Formula, Space group, Functional, Unscreened plasma frequency along a [eV], Intraband plasma frequency for b-axis polarisation [eV], c-axis plasma frequency [eV], Largest principal value of the plasma frequency tensor [eV]
WC-type HfS, "P-6m2, No. 187", r2SCAN+rVV10, 0.91, 0.91, 1.19, 1.19
Sn4As3, "I-43d, No. 220", r2SCAN+rVV10, 3.85, 3.85, 3.85, 3.85